{"formula": "In1 Rh2 Zn1", "sg": "P4/mmm, #123", "xc": "r2SCAN meta-GGA", "Drude plasma energy ħΩ_p [eV]": 5.60, "square root of the mean-square Fermi velocity [×10⁵ m/s]": 7.52, "ρ·λ [×10⁻¹⁶ Ω m²]": 12.9, "ωp,min [eV]": 5.59, "max. plasma freq. [eV]": 5.62, "electrical resistivity times electron mean free path (ρ·λ) for transport along the best axis [×10⁻¹⁶ Ω m²]": 12.7}
{"formula": "Pd3GaSn", "sg": "P21/m", "xc": "r2SCAN meta-GGA", "Drude plasma energy ħΩ_p [eV]": 4.89, "square root of the mean-square Fermi velocity [×10⁵ m/s]": 7.16, "ρ·λ [×10⁻¹⁶ Ω m²]": 15.5, "ωp,min [eV]": 4.32, "max. plasma freq. [eV]": 5.63, "electrical resistivity times electron mean free path (ρ·λ) for transport along the best axis [×10⁻¹⁶ Ω m²]": 11.5}
{"formula": "Ba2 Mg1 Pt4 Sb3", "sg": "P-4m2, #115", "xc": "r2SCAN meta-GGA", "Drude plasma energy ħΩ_p [eV]": 4.04, "square root of the mean-square Fermi velocity [×10⁵ m/s]": 5.85, "ρ·λ [×10⁻¹⁶ Ω m²]": 19.3, "ωp,min [eV]": 3.50, "max. plasma freq. [eV]": 4.28, "electrical resistivity times electron mean free path (ρ·λ) for transport along the best axis [×10⁻¹⁶ Ω m²]": 15.8}
{"formula": "Au3 In1", "sg": "P6_3/mmc, #194", "xc": "r2SCAN meta-GGA", "Drude plasma energy ħΩ_p [eV]": 8.48, "square root of the mean-square Fermi velocity [×10⁵ m/s]": 12.9, "ρ·λ [×10⁻¹⁶ Ω m²]": 9.11, "ωp,min [eV]": 8.21, "max. plasma freq. [eV]": 9.00, "electrical resistivity times electron mean free path (ρ·λ) for transport along the best axis [×10⁻¹⁶ Ω m²]": 8.30}
{"formula": "Ni12 Si1 Ti3", "sg": "P4/mmm, #123", "xc": "r2SCAN meta-GGA", "Drude plasma energy ħΩ_p [eV]": 1.94, "square root of the mean-square Fermi velocity [×10⁵ m/s]": 3.84, "ρ·λ [×10⁻¹⁶ Ω m²]": 52.2, "ωp,min [eV]": 1.20, "max. plasma freq. [eV]": 2.22, "electrical resistivity times electron mean free path (ρ·λ) for transport along the best axis [×10⁻¹⁶ Ω m²]": 39.0}
{"formula": "Mg2Ag5Al", "sg": "Pbam", "xc": "r2SCAN meta-GGA", "Drude plasma energy ħΩ_p [eV]": 7.21, "square root of the mean-square Fermi velocity [×10⁵ m/s]": 11.5, "ρ·λ [×10⁻¹⁶ Ω m²]": 11.4, "ωp,min [eV]": 6.96, "max. plasma freq. [eV]": 7.56, "electrical resistivity times electron mean free path (ρ·λ) for transport along the best axis [×10⁻¹⁶ Ω m²]": 10.6}
{"formula": "Ti2V5Mo4", "sg": "C2/m", "xc": "r2SCAN meta-GGA", "Drude plasma energy ħΩ_p [eV]": 5.08, "square root of the mean-square Fermi velocity [×10⁵ m/s]": 3.54, "ρ·λ [×10⁻¹⁶ Ω m²]": 7.22, "ωp,min [eV]": 4.15, "max. plasma freq. [eV]": 6.15, "electrical resistivity times electron mean free path (ρ·λ) for transport along the best axis [×10⁻¹⁶ Ω m²]": 4.91}
{"formula": "Pd3 Zn1", "sg": "Pm-3m, #221", "xc": "r2SCAN meta-GGA", "Drude plasma energy ħΩ_p [eV]": 6.02, "square root of the mean-square Fermi velocity [×10⁵ m/s]": 4.47, "ρ·λ [×10⁻¹⁶ Ω m²]": 7.35}
{"formula": "Co1 Zn8", "sg": "I4/mmm, #139", "xc": "r2SCAN meta-GGA", "Drude plasma energy ħΩ_p [eV]": 5.35, "square root of the mean-square Fermi velocity [×10⁵ m/s]": 7.88, "ρ·λ [×10⁻¹⁶ Ω m²]": 15.0, "ωp,min [eV]": 4.77, "max. plasma freq. [eV]": 6.37, "electrical resistivity times electron mean free path (ρ·λ) for transport along the best axis [×10⁻¹⁶ Ω m²]": 11.4}
{"formula": "C4 Co1 Y3", "sg": "Immm, #71", "xc": "r2SCAN meta-GGA", "Drude plasma energy ħΩ_p [eV]": 2.15, "square root of the mean-square Fermi velocity [×10⁵ m/s]": 2.72, "ρ·λ [×10⁻¹⁶ Ω m²]": 30.7, "ωp,min [eV]": 1.23, "max. plasma freq. [eV]": 2.52, "electrical resistivity times electron mean free path (ρ·λ) for transport along the best axis [×10⁻¹⁶ Ω m²]": 22.9}
{"formula": "Ge2 Mg1 Sr1 Zn2", "sg": "P-3m1, #164", "xc": "r2SCAN meta-GGA", "Drude plasma energy ħΩ_p [eV]": 1.79, "square root of the mean-square Fermi velocity [×10⁵ m/s]": 4.47, "ρ·λ [×10⁻¹⁶ Ω m²]": 76.7, "ωp,min [eV]": 1.07, "max. plasma freq. [eV]": 2.06, "electrical resistivity times electron mean free path (ρ·λ) for transport along the best axis [×10⁻¹⁶ Ω m²]": 59.1}
{"formula": "La2ScGe2", "sg": "Immm", "xc": "r2SCAN meta-GGA", "Drude plasma energy ħΩ_p [eV]": 1.81, "square root of the mean-square Fermi velocity [×10⁵ m/s]": 2.84, "ρ·λ [×10⁻¹⁶ Ω m²]": 49.2, "ωp,min [eV]": 1.14, "max. plasma freq. [eV]": 2.58, "electrical resistivity times electron mean free path (ρ·λ) for transport along the best axis [×10⁻¹⁶ Ω m²]": 29.6}